Computed values

Within HSE, SrGeP (space group P4/nmm) is found to have a unit-cell volume (6 atoms) of 157.1 Å³ and a volume per atom of 26.18 Å³.
Within rVV10, Sn2GaSbS5 (space group R3m) is found to have a unit-cell volume (hexagonal axes) of 664.1 Å³ and a number of formula units Z of 3.
TaTiO4 (space group Cmmm) was studied in SevenNet-0 (machine-learned potential), where its unit-cell volume equals 137.6 Å³ and its number of atoms in the cell equals 12.
Within PET-OMat-S (machine-learned potential), LiBSe2 (space group I-42d) is found to have a unit-cell volume of 289.0 Å³ and a number of atoms in the cell of 16.
BaAs3 (space group C2/m) was studied in GGA-PBEsol, where its unit-cell volume equals 425.2 Å³ and its number of atoms in the cell equals 16.
CoGe2 (space group C2/m) was studied in r2SCAN+rVV10, where its unit-cell volume (Z = 4) equals 169.4 Å³ and its volume per atom equals 14.12 Å³.
Within PBE+D3(BJ), In2Ga2SSe3 (space group P3m1) is found to have a unit-cell volume of 209.6 Å³ and a number of formula units Z of 1.
CrZr3N4 (space group R-3m) was studied in GGA-PBE, where its unit-cell volume (hexagonal axes, 24 atoms) equals 270.1 Å³.
TiTa3C (space group P4/nmm) was studied in r²SCAN, where its unit-cell volume (Z = 2) equals 151.7 Å³.
Within r2SCAN+U, CuAsO4 (space group C2/c) is found to have a unit-cell volume (24 atoms) of 323.5 Å³.
Within r²SCAN, AgZn2GaAl (space group P2_1/m) is found to have a unit-cell volume (Z = 2) of 169.5 Å³ and a volume per atom of 16.95 Å³.
antifluorite K2O was studied in PET-OMATPES (a learned potential that was trained on r2SCAN), at its own relaxed structure and not DFT's, where its unit-cell volume equals 257.8 Å³ and its number of atoms in the cell equals 12.
TiVO4 (space group Pmn2_1) was studied in MACE-MPA-0 (machine-learned potential), where its unit-cell volume (Z = 2) equals 126.6 Å³.
Within SevenNet-0 (machine-learned potential), YCuO3 (space group Pm-3m) is found to have a unit-cell volume of 54.16 Å³ and a number of formula units Z of 1.
Within rigid-ion Morse (force field), TiSnO4 (space group Pmn2_1) is found to have a unit-cell volume (Z = 2) of 134.5 Å³.
Na7PaO6 (space group R3) was studied in r²SCAN, where its unit-cell volume (hexagonal axes) equals 599.8 Å³ and its number of atoms in the cell equals 42.
BaNi2Si (space group P63/mmc) was studied in GGA-PBEsol, where its unit-cell volume (Z = 2) equals 153.6 Å³.
In4PbSi (space group R3m) was studied in MACE-MPA-0 (machine-learned potential), where its unit-cell volume (hexagonal axes, 18 atoms) equals 509.3 Å³.
MgLi2SiSe3S (space group Cm) was studied in HSE, where its unit-cell volume equals 359.0 Å³ and its number of atoms in the cell equals 16.
Hf2TiSe6 (space group C2/m) was studied in PBE+D3(BJ), where its unit-cell volume equals 413.8 Å³ and its number of formula units Z equals 2.
Within GGA-PBE, RbMgSb (space group P4/nmm) is found to have a unit-cell volume (6 atoms) of 209.0 Å³ and a volume per atom of 34.84 Å³.
Rh3CuAl2 (space group P-3m1) was studied in r²SCAN, where its unit-cell volume (6 atoms) equals 77.94 Å³.
FeCo2Se4 (space group C2/m) was studied in GGA-PBEsol, where its unit-cell volume equals 215.4 Å³ and its number of formula units Z equals 2.
Bi2Se2IBr (space group Pm) was studied in rVV10, where its unit-cell volume (6 atoms) equals 205.9 Å³.
Within MACE-MPA-0+D3(BJ) (machine-learned potential), δ-GaSe (space group P6_3mc) is found to have a unit-cell volume of 395.4 Å³ and a number of formula units Z of 8.
Within PET-OMat-S (machine-learned potential), TiMoNiAl (space group F-43m) is found to have a unit-cell volume of 227.4 Å³, a number of formula units Z of 4 and a volume per atom of 14.21 Å³.
SrSnP (space group P4/nmm) was studied in HSE, where its unit-cell volume (Z = 2) equals 171.3 Å³ and its volume per atom equals 28.55 Å³.
Ta2O5 (space group I4/mmm) was studied in GGA-PBEsol, where its unit-cell volume (Z = 2) equals 263.2 Å³.
Within PET-OMat-S (machine-learned potential), Nb2TaVSn4Sb4 (space group I4mm) is found to have a unit-cell volume of 526.4 Å³ and a number of atoms in the cell of 24.
Within LDA, Ti3Au2Ga (space group P4/mmm) is found to have a unit-cell volume of 92.76 Å³ and a number of atoms in the cell of 6.
Si6Ge5C (space group P31m) was studied in HSE, where its unit-cell volume (12 atoms) equals 227.2 Å³.
Within r²SCAN, Ni3Cu (space group P4/mmm) is found to have a unit-cell volume (4 atoms) of 42.92 Å³.